formula; symmetry; functional; remark; result
ScCo2Sn; #225; v2-sregTM; other calculations of this phase find no net moment; total spin moment 1.06 μB per formula unit
BaCo2O3; #10; DFT (LDA); another spin order may be lower; total magnetic moment per formula unit 3.27 μB
VAg8; #139; DFT (r2SCAN); another spin order may be lower; total spin moment 3.56 μB/formula unit
Rh2Te; #225; DFT (r2SCAN); -; total magnetic moment per formula unit 0.00 Bohr magnetons